Compound; Symmetry; Case; Theory; Remark; Result
MgBeSn₂P₄; No. 82; point defect V_{P}; r2SCAN with HSE06 band edges; -; "zero-phonon line energy E_ZPL for capture of a hole by the defect with charge -1 0.96 eV; Franck-Condon shift d_FC for capture of a hole by a center of charge -1 0.21 eV; ⟨ħω⟩ (h⁺ capture, initial q = -1) 27 meV; lower bound on the electron–phonon coupling strength (Huang–Rhys S) for hole capture at defect charge -1 7.9; classical NMP hole-capture barrier (initial charge state -1) 0.65 eV; emission peak energy for radiative hole capture in charge state -1 0.75 eV"
CaSn₂F₆; No. 2; point defect Ho_{Ca}; r2SCAN+rVV10 with HSE06 band edges; -; "zero-phonon line energy E_ZPL for capture of a hole by the defect with charge 0 3.18 eV; Franck-Condon shift d_FC for capture of a hole by a center of charge 0 1.24 eV; ⟨ħω⟩ (h⁺ capture, initial q = 0) 34 meV; lower bound on the electron–phonon coupling strength (Huang–Rhys S) for hole capture at defect charge 0 36.9; classical NMP hole-capture barrier (initial charge state 0) 0.75 eV; emission peak energy for radiative hole capture in charge state 0 1.93 eV"
BaTeS₃; No. 62; point defect P_{S}, site 8d at 0.12 0.51 0.84; r2SCAN+rVV10 with HSE06 band edges; -; "ZPL of the conduction-band-to-defect transition (initial charge state 0) 1.26 eV; lattice relaxation energy for electron capture by the 0 charge state 0.46 eV; mean phonon energy E_ph for capture of an electron by the 0 charge state 24 meV; lower bound on the Huang–Rhys factor S for electron capture in charge state 0 18.9; classical barrier height E_b for radiationless electron capture at defect charge 0 0.36 eV; free-to-bound emission peak (radiative electron capture, initial q = 0) 0.81 eV"
H-type La₂Si₂O₇; -; point defect Zr_{La}, site 2i at 0.24 0.72 0.35; r2SCAN with HSE06 band edges; further charges may be stable; "zero-phonon line energy E_ZPL for capture of a hole by the defect with charge 0 4.85 eV; Franck-Condon shift d_FC for capture of a hole by a center of charge 0 1.22 eV; ⟨ħω⟩ (h⁺ capture, initial q = 0) 68 meV; lower bound on the electron–phonon coupling strength (Huang–Rhys S) for hole capture at defect charge 0 18.1; classical NMP hole-capture barrier (initial charge state 0) 2.69 eV; emission peak energy for radiative hole capture in charge state 0 3.63 eV"
SrAgScSe3; Pnma; Se vacancy, site 4c at 0.12 0.25 0.87; r2SCAN with HSE06 band edges; further charges may be stable; "ZPL of the conduction-band-to-defect transition (initial charge state +2) 1.37 eV; lattice relaxation energy for electron capture by the +2 charge state 0.60 eV; mean phonon energy E_ph for capture of an electron by the +2 charge state 14 meV; lower bound on the Huang–Rhys factor S for electron capture in charge state +2 43.4; classical barrier height E_b for radiationless electron capture at defect charge +2 0.25 eV; free-to-bound emission peak (radiative electron capture, initial q = +2) 0.77 eV"
2H-WSe₂; -; point defect Sb_{W}; HSE06; -; "ZPL of the conduction-band-to-defect transition (initial charge state 0) 0.97 eV; lattice relaxation energy for electron capture by the 0 charge state 0.05 eV; free-to-bound emission peak (radiative electron capture, initial q = 0) 0.92 eV; emission bandwidth at 300 K for electron capture by a center of charge 0 0.12 eV"
bixbyite In₂O₃; -; point defect W_{In}, site 24d at 0.28 0 0.25; HSE06; -; "zero-phonon line energy E_ZPL for capture of a hole by the defect with charge +2 2.23 eV; Franck-Condon shift d_FC for capture of a hole by a center of charge +2 0.96 eV; ⟨ħω⟩ (h⁺ capture, initial q = +2) 75 meV; lower bound on the electron–phonon coupling strength (Huang–Rhys S) for hole capture at defect charge +2 12.8; classical NMP hole-capture barrier (initial charge state +2) 0.42 eV; emission peak energy for radiative hole capture in charge state +2 1.27 eV"